Task: estimate the SevenNet-l3i5 (machine-learned potential) result for Co1 F3 K1 [No. 123].
Answer: unit-cell volume (Z = 1) 68.61 Å³

Q: What does r²SCAN give for Al2 O5 V1 [No. 63]?
A: The unit-cell volume is 317.1 Å³ and the number of atoms in the cell is 32.

Task: estimate the GGA-PBE result for Al3 Hf2 Ru1 [No. 166].
Answer: unit-cell volume (hexagonal axes) 304.4 Å³ and number of formula units Z 3

Q: What does GGA-PBEsol give for Ag2 Au1 Pd1 [No. 164]?
A: The unit-cell volume (Z = 1) is 77.46 Å³ and the volume per atom is 19.37 Å³.

Q: What does RPBE give for zinc-blende AlAs [No. 216]?
A: The unit-cell volume (8 atoms) is 192.2 Å³ and the volume per atom is 24.02 Å³.

Q: What does r²SCAN give for Mn2 O6 Pt1 [No. 136]?
A: The unit-cell volume is 175.0 Å³, the number of atoms in the cell is 18 and the volume per atom is 9.720 Å³.

Task: estimate the GGA-PBEsol result for C1 Hf4 N1 Zr4 [No. 12].
Answer: unit-cell volume (Z = 2) 365.5 Å³ and volume per atom 18.27 Å³

Q: What does rev-vdW-DF2 give for As1 B1 In1 Sb1 [No. 160]?
A: The unit-cell volume (hexagonal axes, 12 atoms) is 258.7 Å³.

Q: What does r²SCAN+rVV10 give for ScIn2Cl5 [Pnma]?
A: The unit-cell volume is 873.6 Å³ and the number of atoms in the cell is 32.

Q: What does r²SCAN give for Ir4 P3 Sr1 [No. 123]?
A: The unit-cell volume is 135.4 Å³ and the number of atoms in the cell is 8.

Q: What does r²SCAN give for Li1 Ni1 Sc1 Sn1 [No. 216]?
A: The unit-cell volume (16 atoms) is 248.6 Å³.

Q: What does GGA-PBEsol give for Ge2 Li2 O5 [No. 37]?
A: The unit-cell volume is 454.3 Å³ and the number of formula units Z is 4.

Task: estimate the r²SCAN result for B1 N5 Sn3 [No. 62].
Answer: unit-cell volume (Z = 4) 412.6 Å³ and volume per atom 11.46 Å³

Task: estimate the r²SCAN+D3(BJ) result for Nb2 Re1 S8 Ta1 [No. 187].
Answer: unit-cell volume 228.0 Å³ and number of atoms in the cell 12

Task: estimate the r²SCAN result for ordered Hg0.5Cd0.5 [No. 166].
Answer: unit-cell volume (hexagonal axes) 140.6 Å³, number of atoms in the cell 6 and volume per atom 23.43 Å³

Q: What does PW91 give for Mg3 O4 Zn1 [No. 6]?
A: The unit-cell volume is 99.11 Å³ and the number of formula units Z is 1.

Q: What does MACE-MPA-0 (machine-learned potential) give for Cd5 Hg1 S6 [No. 164]?
A: The unit-cell volume is 252.9 Å³ and the number of atoms in the cell is 12.

Task: estimate the r²SCAN result for ThPd2B2C [I4/mmm].
Answer: unit-cell volume (Z = 2) 158.3 Å³

Q: What does r²SCAN give for Os1 Ru1 Si4 Zr4 [No. 8]?
A: The unit-cell volume is 340.0 Å³ and the number of formula units Z is 2.

Q: What does GGA-PBEsol give for ordered In0.8Ga0.2As [No. 44]?
A: The unit-cell volume is 540.2 Å³ and the number of atoms in the cell is 20.

Task: estimate the r²SCAN result for Sc8 Se1 Si3 Te4 [No. 166].
Answer: unit-cell volume (hexagonal axes, Z = 3) 1106 Å³

Task: estimate the r²SCAN result for alpha-PbF2.
Answer: unit-cell volume 191.6 Å³ and number of formula units Z 4

Task: estimate the LAK result for B2 VRu [Pm-3m].
Answer: unit-cell volume 27.69 Å³ and number of atoms in the cell 2

Task: estimate the PET-MAD-S 1.6 (machine-learned potential) result for B2 RuTi.
Answer: unit-cell volume 29.03 Å³ and number of formula units Z 1